First-principles data

| formula | space group | method | remark | result |
|---|---|---|---|---|
| cubic PuSi (plutonium monosilicide) | Pm-3m | HISS | - | cell volume (Z = 1) 42.30 Å³ |
| NaCuC2 | P4/mmm | DFT-LDA | - | cell volume (Z = 1) 63.47 Å³; volume per atom 15.87 Å³ |
| tetragonal Cu₂GaAsSe₄ | I-42m | PET-OMat-S (machine-learned potential) | - | cell volume (16 atoms) 380.6 Å³ |
| cubic Mg₂C (magnesium methanide) | Fm-3m | BLYP | - | cell volume (Z = 4) 164.5 Å³ |
| tetragonal Ca₄Cd₂In₂Te | I4/mmm | DFT (PBE) | - | cell volume (Z = 2) 516.4 Å³; volume per atom 28.69 Å³ |
| rhombohedral AgInTe₂ (silver indium ditelluride) | R3m | DFT-LDA | - | cell volume (hexagonal axes, 12 atoms) 380.3 Å³ |
| triclinic KCu₇S₄ | P1 | DFT (r2SCAN) | - | cell volume 195.1 Å³; number of atoms in the cell 12 |
| monoclinic HfO2 | P21/c | PET-MAD-S 1.6 (machine-learned potential) | - | cell volume (12 atoms) 138.8 Å³ |
| LiFeO2 | C2/m | hybrid DFT (HSE06) | - | cell volume 367.6 Å³; number of atoms in the cell 40 |
| NpOs2Si2 | I4/mmm | DFT (r2SCAN) | - | cell volume 168.7 Å³; number of formula units Z 2 |
| Zr2VMo3 | P63/mmc | DFT (PBE) | - | cell volume 214.7 Å³; number of formula units Z 2 |
| monoclinic AgZnInS₃ | Cm | DFT (PBEsol) | doubtful: it relaxed to a cell whose proportions differ from the given one's by over 8% | cell volume (12 atoms) 266.3 Å³ |
| Ag2GaBSe4 | I-4 | r2SCAN+rVV10 | - | cell volume (16 atoms) 346.1 Å³ |
| B1 strontium sulphide | - | DFT (r2SCAN) | - | cell volume 220.7 Å³; number of formula units Z 4 |
| monoclinic MnFe₂Ni₃ | P2/m | SevenNet-l3i5 (machine-learned potential) | - | cell volume (6 atoms) 67.69 Å³; volume per atom 11.28 Å³ |
| tetragonal CoSn₂ (cobalt distannide) | I4/mcm | SevenNet-l3i5 (machine-learned potential) | - | cell volume (12 atoms) 222.9 Å³ |
| L12 Pd3Fe | Pm-3m | MEAM (force field) | - | cell volume (4 atoms) 56.92 Å³ |
| tetragonal La₈CoFe₃Ti₄Si₄N₁₂ | P-42m | DFT (r2SCAN) | - | cell volume 501.1 Å³; number of formula units Z 1 |
| hexagonal CoB (cobalt monoboride) | P-6m2 | optB88-vdW | - | cell volume 16.98 Å³; number of formula units Z 1 |
| monoclinic FeRu₂ | P2₁/m | DFT (PBEsol) | - | cell volume 74.88 Å³; number of formula units Z 2; volume per atom 12.48 Å³ |
| SnGe6Si | P3m1 | optB88-vdW | - | cell volume 202.2 Å³; number of atoms in the cell 8 |
| fcc ruthenium metal | - | EAM (force field) | - | cell volume 57.25 Å³; number of atoms in the cell 4 |
| cubic Y₃Al₃Cr₂O₁₂ | Ia-3d | DFT (r2SCAN) | - | cell volume 1787 Å³; number of formula units Z 8 |
| monoclinic Ge₃SeTe₂ | C2/c | DFT (r2SCAN) | - | cell volume 604.0 Å³; number of atoms in the cell 24 |